Simulation summary

r2SCAN predicts that La4Ti3O8S4 [C2] has an effective mass of holes in the a direction of 2.0 m₀ and a hole mass along the b-axis of 2.1 m₀.

r2SCAN gives Ba3CuNb2O9 [C2/m] a hole mass along the b-axis of 0.88 m₀ and a m*h (19° off [101̄]) of 1.2 m₀.

r2SCAN predicts that Cs₂AuBrF₈ [Immm] has a hole mass along the b-axis of 5.5 m₀ and an effective mass of holes in the a direction of 7.7 m₀.

r2SCAN+rVV10 gives C₁₂H₁₂Br₂CdN₂ [C2/c] a hole effective mass at 7° from the c axis of 3.4 m₀, an effective mass of holes at 7° to the bc-plane normal of 5.4 m₀ and a hole mass along the b-axis of 14 m₀.

r2SCAN+U+rVV10 predicts that NiNpCl₆ [P3̄1m] has a mh* (ab plane) of 16 m₀ and a c-axis hole mass mh,c of 6.3 m₀.

r2SCAN+rVV10 gives BeRe₂O₈ [P3̄m1] a mh* (ab plane) of 2.3 m₀.

r2SCAN predicts that KTeOF₃ [P4₂/n] has a mh* (ab plane) of 3.8 m₀.

r2SCAN+rVV10 predicts that C₁₀H₁₄B₂CdCl₄N₂O₄ [P1̄] has an effective mass of holes in the a direction of 1.0 m₀ and a hole effective mass at 4° from the normal to the ac plane of 26 m₀.

r2SCAN gives KNa₂PuO₅ [Immm] a hole mass along the b-axis of 3.1 m₀, an effective mass of holes in the a direction of 7.4 m₀ and a c-axis hole mass mh,c of 8.4 m₀.

r2SCAN gives WO(P₂O₇) [Pnma] a hole mass along the b-axis of 3.1 m₀.

r2SCAN+rVV10 predicts that CsICl₂ [R3̄m] has a mh* (ab plane) of 6.4 m₀ and a c-axis hole mass mh,c of 1.7 m₀.

r2SCAN predicts that Li₄MgPoO₆ [C2] has a m*h (5° off [101]) of 1.3 m₀, a hole mass along the b-axis of 3.4 m₀ and a m*h (5° off [101̄]) of 6.1 m₀.

r2SCAN+rVV10 predicts that AgSbS [Pnma] has a hole mass along the b-axis of 0.16 m₀, a c-axis hole mass mh,c of 0.59 m₀ and an effective mass of holes in the a direction of 1.2 m₀.

r2SCAN predicts that Y3AgSnS7 [P63] has a mh* (ab plane) of 2.5 m₀ and a c-axis hole mass mh,c of 1.9 m₀.

r2SCAN+rVV10 predicts that C₃₀H₃₀HgN₄ [P1̄] has a hole effective mass along [011̄] of 2.2 m₀ and an effective mass of holes at 11° to the bc-plane normal of 20 m₀.

r2SCAN predicts that LaGeBO₅ [P3₁] has a c-axis hole mass mh,c of 0.91 m₀.

r2SCAN+rVV10 gives monoclinic Pb₃(PO₄)₂ a hole mass along the b-axis of 1.5 m₀, a m*h (4° off [101]) of 2.4 m₀ and a m*h (19° off [101̄]) of 4.3 m₀.

r2SCAN gives AgBiOF2 [Cmcm] a c-axis hole mass mh,c of 1.5 m₀ and an effective mass of holes in the a direction of 1.9 m₀.

r2SCAN gives SrRh(PO4)2 [C2/m] a hole mass along the b-axis of 1.8 m₀ and a c-axis hole mass mh,c of 30 m₀.

r2SCAN+rVV10 predicts that K2PmSmS4 [P2/m] has a hole mass along the b-axis of 0.65 m₀, an effective mass of holes in the a direction of 0.66 m₀ and an effective hole mass along the ab-plane normal of 3.3 m₀.

r2SCAN gives Pd3Se2S [P42/mbc] a mh* (ab plane) of 4.1 m₀ and a c-axis hole mass mh,c of 2.5 m₀.

r2SCAN+U predicts that V(PO₄)(OH) [P1̄] has an effective mass of holes at 26° to the bc-plane normal of 2.5 m₀, a m*h (9° off [101̄]) of 4.7 m₀ and a hole effective mass at 6° from the normal to the ac plane of 16 m₀.

r2SCAN+rVV10 predicts that CsTlCuCl₆ [C2] has a hole mass along the b-axis of 2.1 m₀, a m*h (7° off [101]) of 9.0 m₀ and a hole effective mass along [101̄] of 36 m₀.

r2SCAN gives CaCuAsO4 [Imma] an effective mass of holes in the a direction of 0.59 m₀, a c-axis hole mass mh,c of 3.1 m₀ and a hole mass along the b-axis of 5.5 m₀.